Computed values

We ran HSE06+SOC on p-type carriers in Sr2ZnTe2F2 (space group P-4m2, no. 115) and found that its thermopower at 900 K for a doping level of 1e+18 cm⁻³ is 724 uV/K, its thermopower at 900 K for a doping level of 1e+19 cm⁻³ is 526 uV/K, its thermopower at 900 K for a doping level of 1e+20 cm⁻³ is 334 uV/K and its thermopower at 900 K for a doping level of 1e+21 cm⁻³ is 158 uV/K.